When Pm-3m TaIr3(110) on Pnnm CaBr2(010) is calculated with r2SCAN+rVV10, the smallest cross-interface atomic separation is 2.49 Å and the dipole-induced potential shift at the interface is -0.30 eV.

When cubic FeRh(110) on cubic PbSe(110) is calculated with r2SCAN+rVV10, the smallest cross-interface atomic separation is 2.42 Å.

When cubic LaS(100) on tetragonal ScVO₄(110) is calculated with r2SCAN+rVV10, the smallest cross-interface atomic separation is 2.30 Å and the dipole-induced potential shift at the interface is -3.14 eV.

When cubic BAs(111)B on trigonal BaZnO₂(10-10) is calculated with r2SCAN+rVV10, the smallest cross-interface atomic separation is 1.23 Å and the dipole-induced potential shift at the interface is 3.35 eV.

When I4/mmm Pa(110) on I-42m Cu2HgSiTe4(103) is calculated with r2SCAN+rVV10, the smallest cross-interface atomic separation is 2.66 Å and the dipole-induced potential shift at the interface is -0.88 eV.

When cubic Co₂MnSi(110) on tetragonal SnO₂(100) is calculated with r2SCAN+rVV10, the smallest cross-interface atomic separation is 1.71 Å and the dipole-induced potential shift at the interface is -1.28 eV.

We ran r2SCAN+rVV10 on TiAl3-type NbGa₃(101) on orthorhombic GeSe(100) and found that its smallest cross-interface atomic separation is 2.54 Å and its dipole-induced potential shift at the interface is 0.39 eV.

We ran r2SCAN+rVV10 on delafossite PtCoO₂(0001) on tetragonal InGaSb₂(100) [zincblende (110)] and found that its smallest cross-interface atomic separation is 2.30 Å and its dipole-induced potential shift at the interface is 0.77 eV.

When I41/amd YSi2(101) on P21/c ZrO2(110) is calculated with r2SCAN+rVV10, the smallest cross-interface atomic separation is 2.17 Å and the dipole-induced potential shift at the interface is 0.0687 eV.

We ran r2SCAN+rVV10 on P63/mmc Ru(10-10) on P6222 CrSi2(10-10) and found that its smallest cross-interface atomic separation is 2.26 Å.

We ran r2SCAN+rVV10 on bct In(101) on palmierite-type Sr₃V₂O₈(0001) and found that its smallest cross-interface atomic separation is 2.46 Å and its dipole-induced potential shift at the interface is 2.12 eV.

When cubic Cu₃VS₄(100) on orthorhombic Bi₂SiO₅(100) is calculated with r2SCAN+rVV10, the smallest cross-interface atomic separation is 1.85 Å.